{"formula": "orthorhombic ammonia borane", "sg": "#36", "xc": "r2SCAN+rVV10", "avg. Bader charge (N) [e]": -1.31, "avg. Bader charge (H) [e]": -0.10, "avg. Bader charge (B) [e]": 1.93}
{"formula": "rhombohedral Ba2Pt5Au12", "sg": "#166", "xc": "DFT (r2SCAN)", "avg. Bader charge (Ba) [e]": 1.41, "avg. Bader charge (Pt) [e]": -0.19, "avg. Bader charge (Au) [e]": -0.15}
{"formula": "monoclinic PbPtBr6", "sg": "#15", "xc": "r2SCAN+rVV10", "avg. Bader charge (Pb) [e]": 1.24, "avg. Bader charge (Pt) [e]": 0.65, "avg. Bader charge (Br) [e]": -0.31}
{"formula": "orthorhombic Ca4InN", "sg": "#63", "xc": "r2SCAN+rVV10", "avg. Bader charge (Ca) [e]": 1.27, "avg. Bader charge (In) [e]": -2.96, "avg. Bader charge (N) [e]": -2.10}